[r²SCAN + SOC] CdZnGe2As4 (space group I-4) (remark: The undoped crystal's own electrons and holes change the coefficient by 10 μV/K or more up to 10¹⁹ per cm³ at 600 K and up to 10¹⁹ at 900 K, and the second set's often at heavier doping and lower temperature too. Those values, of which some even have their sign reversed, hang on the gap, and on giving electrons and holes the same relaxation time. r2SCAN usually makes a gap too narrow. HSE06 gives these bands a gap of 0.69 eV): a-axis electrical conductivity per relaxation time σ/τ of the undoped material at room temperature = 0.0064 ×10¹⁸ per Ω m s, a-axis electrical conductivity per relaxation time σ/τ of the undoped material at 600 K = 0.19 ×10¹⁸ per Ω m s, a-axis electrical conductivity per relaxation time σ/τ of the undoped material at 900 K = 0.72 ×10¹⁸ per Ω m s, intrinsic c-axis conductivity per unit relaxation time (σ_c/τ) at room temperature = 0.0076 ×10¹⁸ per Ω m s, intrinsic c-axis conductivity per unit relaxation time (σ_c/τ) at T = 600 K = 0.22 ×10¹⁸ per Ω m s, intrinsic c-axis conductivity per unit relaxation time (σ_c/τ) at T = 900 K = 0.80 ×10¹⁸ per Ω m s
[r²SCAN] VCrPt2 (space group P4/mmm): Re(ε) at 633 nm = 12, imaginary dielectric function ε_2(633 nm) = 29
[r²SCAN] Ag5GaAl6 (space group C2/m): elastic tensor component C46 = -10.1 GPa
[LDA] BaAuO2 (space group C2/m): mean atomic volume = 17.1 Å³/atom
[rMS-RPBEl] Cr3W2 (space group C2/m) (remark: doubtful: it includes the strain energy of another functional's geometry): E_form = 0.16 eV/atom
[HSE06] GdHI2 (space group P63/mmc): calculated min. direct gap = 3.85 eV, calculated fundamental gap including spin–orbit effects = 3.41 eV
[HSE06] KH3Cl4 (space group R-3c): calculated min. direct gap = 7.09 eV, calculated fundamental gap including spin–orbit effects = 7.06 eV
[PBEsol+DMFT at 600 K with U = 9.4 eV] fayalite (iron(II) orthosilicate), u: 9.4, double counting: following, bands: pbesol, kelvin: 600: share of the density of states projected onto magnetic ions at the poorer gap edge in dynamical mean-field theory (0 if there is no gap or a wide band sets it) = 0.00 %